Calculated properties

GeTeSe (C2/m, No. 12)
functional: r²SCAN+rVV10
Fermi-level density of states g(E_F) in the presence of SOC: 0.47 per eV per atom

Au14InAl (Amm2, No. 38)
functional: DFT-r2SCAN
Fermi-level density of states g(E_F) in the presence of SOC: 0.30 per eV per atom

HfNb2Sb (Cmcm)
functional: DFT-r2SCAN
Fermi-level density of states g(E_F) in the presence of SOC: 0.53 per eV per atom

Sc5MgPt4 (P4/mmm, No. 123)
functional: DFT-r2SCAN
Fermi-level density of states g(E_F) in the presence of SOC: 0.50 per eV per atom
cohesive energy per atom with spin-orbit coupling (SOC): 5.28 eV atom⁻¹

Y3Rh9Sn3Si2 (P-62m, No. 189)
functional: DFT-r2SCAN
Fermi-level density of states g(E_F) in the presence of SOC: 0.19 per eV per atom

Ca8AuGa2 (C2/m, No. 12)
functional: DFT-r2SCAN
Fermi-level density of states g(E_F) in the presence of SOC: 0.54 per eV per atom

Hf6PtZn5 (Immm, No. 71)
functional: DFT-r2SCAN
Fermi-level density of states g(E_F) in the presence of SOC: 0.65 per eV per atom
cohesive energy per atom with spin-orbit coupling (SOC): 4.39 eV atom⁻¹

Sr2AuGa4Al3 (P-4m2)
functional: DFT-r2SCAN
Fermi-level density of states g(E_F) in the presence of SOC: 0.26 per eV per atom

ZnCrSnS4 (Imma)
functional: DFT-r2SCAN
Fermi-level density of states g(E_F) in the presence of SOC: 0.39 per eV per atom

CoIr2Al4 (R-3m)
functional: DFT-r2SCAN
Fermi-level density of states g(E_F) in the presence of SOC: 0.45 per eV per atom
cohesive energy per atom with spin-orbit coupling (SOC): 5.32 eV atom⁻¹

Cu2SnSiAs4 (I-4)
functional: DFT-r2SCAN
Fermi-level density of states g(E_F) in the presence of SOC: 0.49 per eV per atom

MnFe2Pt9 (P4/mmm, No. 123)
functional: DFT-r2SCAN
Fermi-level density of states g(E_F) in the presence of SOC: 0.58 per eV per atom
cohesive energy per atom with spin-orbit coupling (SOC): 5.25 eV atom⁻¹

Ta4NbGe3 (I4/mcm, No. 140)
functional: DFT-r2SCAN
Fermi-level density of states g(E_F) in the presence of SOC: 0.37 per eV per atom

Sr2IrN2 (I4/mmm, No. 139)
functional: DFT-r2SCAN
Fermi-level density of states g(E_F) in the presence of SOC: 0.45 per eV per atom

Ir2ZrAl (P4/mmm)
functional: DFT-r2SCAN
Fermi-level density of states g(E_F) in the presence of SOC: 0.40 per eV per atom
cohesive energy per atom with spin-orbit coupling (SOC): 6.45 eV atom⁻¹

Nb5IrPt4 (P4/mmm, No. 123)
functional: DFT-r2SCAN
Fermi-level density of states g(E_F) in the presence of SOC: 0.59 per eV per atom
cohesive energy per atom with spin-orbit coupling (SOC): 6.56 eV atom⁻¹

TaCoIrPt (Pmmm)
functional: DFT-r2SCAN
Fermi-level density of states g(E_F) in the presence of SOC: 0.29 per eV per atom
cohesive energy per atom with spin-orbit coupling (SOC): 6.48 eV atom⁻¹

Au2BiSb (R-3m, No. 166)
functional: r²SCAN+rVV10
Fermi-level density of states g(E_F) in the presence of SOC: 0.42 per eV per atom

NiRhSn4 (I4/mcm, No. 140)
functional: DFT-r2SCAN
Fermi-level density of states g(E_F) in the presence of SOC: 0.38 per eV per atom

YPt6Cu6 (Immm)
functional: DFT-r2SCAN
Fermi-level density of states g(E_F) in the presence of SOC: 0.33 per eV per atom
cohesive energy per atom with spin-orbit coupling (SOC): 4.86 eV atom⁻¹

Ca4Pt2N (I4/mmm, No. 139)
functional: DFT-r2SCAN
Fermi-level density of states g(E_F) in the presence of SOC: 0.47 per eV per atom
cohesive energy per atom with spin-orbit coupling (SOC): 4.13 eV atom⁻¹

Hf3WFe8 (R3m, No. 160)
functional: DFT-r2SCAN
Fermi-level density of states g(E_F) in the presence of SOC: 0.60 per eV per atom
cohesive energy per atom with spin-orbit coupling (SOC): 5.33 eV atom⁻¹

Mg2IrZn (Pmmn)
functional: DFT-r2SCAN
Fermi-level density of states g(E_F) in the presence of SOC: 0.37 per eV per atom
cohesive energy per atom with spin-orbit coupling (SOC): 3.14 eV atom⁻¹

Pa4AmO10 (R-3m, No. 166)
functional: DFT-r2SCAN
Fermi-level density of states g(E_F) in the presence of SOC: 0.78 per eV per atom